* triclinic In2Zn3O6 (P1, triclinic): DFT-r2SCAN E_f -1.7 eV/atom
* Tl3MgCd2F9 (P-3m1): DFT-r2SCAN E_f -2.5 eV/atom
* MgZn2(AsO4)2 (P21/c): DFT-HSE06 E_f -1.7 eV/atom
* cubic FeMn2Ti (F-43m, cubic): DFT-r2SCAN E_f 0.0 eV/atom